DFT (r2SCAN) gives CaIn2O2 (P2_1/c, monoclinic) a V/N of 17.6 Å³/atom.
DFT (r2SCAN) predicts that LiSrPO4 (lithium strontium phosphate) (P6_1, hexagonal) (remark: signs depend on the cell's orientation) has an electronic contribution to the Pockels coefficient r33 of 0.54 pm/V, an electronic contribution to the Pockels coefficient r51 of -0.14 pm/V, an electronic contribution to the Pockels coefficient r13 of -0.14 pm/V and an electronic contribution to the Pockels coefficient r41 of 0.00 pm/V.
DFT (r2SCAN) gives MgNiAl5 (P4/mmm, tetragonal) a V/N of 16.1 Å³/atom.
DFT (r2SCAN) predicts that MgCo2Ga2 (P4/mbm, tetragonal) has an imaginary dielectric function ε2 (interband only) at 0.5 eV of 29, an imaginary dielectric function ε2 (interband only) at 0.75 eV of 26, an imaginary dielectric function ε2 (interband only) at 1 eV of 28, an imaginary dielectric function ε2 (interband only) at 1.25 eV of 34, an imaginary dielectric function ε2 (interband only) at 1.5 eV of 30 and an imaginary dielectric function ε2 (interband only) at 2 eV of 22.
DFT (PBEsol) gives Ti3GaC (C2/m) (remark: without LO-TO splitting) a highest-frequency Γ mode without LO–TO splitting of 654 cm^-1.
hybrid DFT (HSE06) predicts that AgInSe2(110)/AgGaTe2(110) (remark: not checked against measurements) has a VBO (AgInSe2 − AgGaTe2) of -0.59 eV and a CBO (AgInSe2 − AgGaTe2) of -0.76 eV.
hybrid DFT (HSE06) gives Ca3Fe4Mo6O24 (P-1) a theoretical minimum direct band gap of 1.75 eV.
DFT (r2SCAN) predicts that HfAgAu2 (Fm-3m) has a NN Ag–Au separation of 2.86 Å and a NN Hf–Au separation of 2.86 Å.
r²SCAN+rVV10 predicts that AuSb2 (gold diantimonide) (Cmcm, orthorhombic) has a volume-specific absorption cross-section σ_abs/V of a small sphere in H₂O (400–700 nm) of 6.4 μm²/μm³ and a volume-specific absorption cross-section σ_abs/V of a small sphere in H₂O (700–1350 nm) of 1.4 μm²/μm³.
WC predicts that AgGaTe2 (silver gallium telluride) (I-42d, tetragonal) (+2.4% shear deformation between [100] and [001]) has a theoretical lowest direct bandgap of 0.214 eV. In experiments on unstrained AgGaTe2 (chalcopyrite, I-42d), the band gap is 1.32 eV (direct).
r²SCAN+rVV10 gives glassy Si19Te81 (at.%) (remark: a learned potential made the glass; this method failed its lab check; its conductivities tend to be low) an Allen–Feldman thermal conductivity κAF at 300 K of 0.114 W/(m K) and a Dth at 300 K of 0.105 mm²/s.
r²SCAN with HSE06 band edges predicts that a vacancy on the Cu sublattice in Cu3POSe3 (Cm, monoclinic) (on the 4b lattice site at 0.17, 0.28, 0.59) has a (0/−) thermodynamic transition level above the valence band edge of 0.06 eV and a (0/−) thermodynamic transition level below the conduction band edge of 1.21 eV.